## Zn2SeTe (P3m1, trigonal)
AM05 results
cell volume: 104.4 Å³
number of formula units Z: 1
volume per atom: 26.09 Å³

## NiGe (P2_13, cubic)
DFT (LDA) results
cell volume (Z = 4): 98.48 Å³

## Y15Ga3TeS11 (P1, triclinic)
DFT (r2SCAN) results
cell volume: 681.0 Å³
number of formula units Z: 1

## MgSiPAs (I212121)
DFT (PBEsol) results
cell volume (Z = 4): 351.7 Å³

## PbMg(TeO3)2 (P2_12_12_1, orthorhombic)
DFT (r2SCAN) results
cell volume: 655.6 Å³
number of formula units Z: 4
volume per atom: 16.39 Å³

## Li2CoS2 (F-43m, cubic)
DFT (r2SCAN) results
cell volume: 1346 Å³
number of atoms in the cell: 80

## Eu3Au (Pnma)
DFT (r2SCAN) results
cell volume (16 atoms): 549.8 Å³

## Mo2TaNbC4 (Pmm2, orthorhombic)
vdW-DF3-opt1 results
cell volume: 85.37 Å³
number of atoms in the cell: 8
volume per atom: 10.67 Å³

## LaNiBN (P4/nmm, tetragonal)
DFT (PBEsol) results
cell volume: 101.1 Å³
number of formula units Z: 2
volume per atom: 12.64 Å³

## K3AgPu2O9 (P-3m1, trigonal)
DFT (r2SCAN) results
cell volume: 228.3 Å³
number of atoms in the cell: 15

## ZrAl (P4/mmm, tetragonal)
DFT (PBE) results
cell volume (2 atoms): 38.66 Å³
volume per atom: 19.33 Å³

## Ti2W3 (Fmmm, orthorhombic)
EAM (force field) results
cell volume: 331.5 Å³
number of formula units Z: 4

## Sr2MoWO8 (I-4, tetragonal)
PET-MAD-S 1.6 (machine-learned potential) results
cell volume: 350.8 Å³
number of formula units Z: 2

## Cu5CdV2O12 (Pn-3, cubic)
DFT (r2SCAN) results
cell volume (Z = 2): 384.0 Å³
volume per atom: 9.600 Å³

## TiSi (Cmmm, orthorhombic)
DFT (r2SCAN) results
cell volume: 57.52 Å³
number of atoms in the cell: 4
volume per atom: 14.38 Å³

## PSCl (Cc)
rev-vdW-DF2 results
cell volume (12 atoms): 320.0 Å³

## Ho4HfIr5 (P4/mmm, tetragonal)
DFT (r2SCAN) results
cell volume: 190.3 Å³
number of atoms in the cell: 10

## PdAu (P2/m, monoclinic)
EAM (force field) results
cell volume: 95.04 Å³
number of atoms in the cell: 6

## Hf6Rh8NiPt (I4/mmm)
DFT (PBEsol) results
cell volume: 504.9 Å³
number of atoms in the cell: 32

## FePO4 (P-1)
r2SCAN+U+rVV10 results
cell volume (Z = 2): 147.4 Å³

## Al2NP (Pmc2_1, orthorhombic)
PET-OMAD-S+D3(BJ) (machine-learned potential) results
cell volume: 115.2 Å³
number of atoms in the cell: 8

## IrCoGa2 (P4/mmm, tetragonal)
WC results
cell volume: 51.32 Å³
number of formula units Z: 1
volume per atom: 12.83 Å³

## calcio-olivine (Ca2SiO4)
DFT (r2SCAN) results
cell volume: 383.8 Å³
number of atoms in the cell: 28
volume per atom: 13.71 Å³

## Sc8FeRu3Pd4 (I4/mmm)
DFT (PBEsol) results
cell volume: 524.7 Å³
number of atoms in the cell: 32

## Ba3CdSi2 (P2_1/c, monoclinic)
hybrid DFT (HSE06) results
cell volume: 957.4 Å³
number of atoms in the cell: 24

## CuSbS (Pmn2_1, orthorhombic)
DFT (PBEsol) results
cell volume (Z = 2): 113.9 Å³
volume per atom: 18.99 Å³

## NbPt2 (Immm, orthorhombic)
DFT (r2SCAN) results
cell volume (Z = 2): 94.92 Å³

## Cr4Ru (I4/m, tetragonal)
PET-OMat-S (machine-learned potential) results
cell volume (10 atoms): 120.4 Å³

## CaCuO2 (P4/mmm)
DFT (r2SCAN) results
cell volume (Z = 1): 46.48 Å³
volume per atom: 11.62 Å³

## InGa3AlP4Sb (Pm, monoclinic)
DFT (PBEsol) results
cell volume: 455.3 Å³
number of formula units Z: 2

## GeTaS2 (P6_3/mmc, hexagonal)
DFT (r2SCAN) results
cell volume (Z = 2): 156.2 Å³
volume per atom: 19.52 Å³

## HgNiO2 (R-3m, rhombohedral)
DFT (r2SCAN) results
cell volume (hexagonal axes, 12 atoms): 152.6 Å³